Simulation summary

SevenNet-0 (machine-learned potential) run on TiAgCo2 (P-6m2) finished: conventional cell volume (Z = 1) = 56.00 Å³, volume per atom = 14.00 Å³
MACE-MPA-0 (machine-learned potential) run on TiFe2In (P4/mmm) finished: volume of the conventional unit cell (Z = 1) = 57.59 Å³
r²SCAN run on MnAl2 (I4/mmm) finished: unit cell volume (6 atoms) = 84.78 Å³
r²SCAN run on PtRhFe (Cmcm) finished: cell volume = 168.4 Å³, number of formula units Z = 4